crystal, space group, system, method, remark, surface energy γ [J/m²]
Li2Ga7, Cm, (010) surface, r²SCAN, -, 0.9
Zr2N, P42/mnm, (310) surface, r²SCAN, -, 2.2
magnesium platinum gallium germanide (Mg4Pt2GaGe), "P-6m2, #187", "(11-20) surface plane, thickness t = 10.9 Å", rMS-RPBEl, doubtful: it includes the strain energy of another functional's geometry, 1.1
Cs2Cr(SO4)2·6H2O, P21/c, "(10-2) surface, ending in 2 H over O", r²SCAN+U, -, 0.2
YAG (YAG), -, (100) surface plane, r²SCAN, -, 1.8
yttrium aluminum silicide (YAlSi), "Cmcm, #63", "(130) surface plane, terminated by Si over Y", r²SCAN, -, 1.1
magnesium ruthenium chloride (Mg2RuCl6), "R-3, #148", (0001) surface plane, r²SCAN+rVV10, -, 0.1
La3TeI7, "P3m1, #156", (0001) surface plane, r²SCAN+rVV10, -, 0.1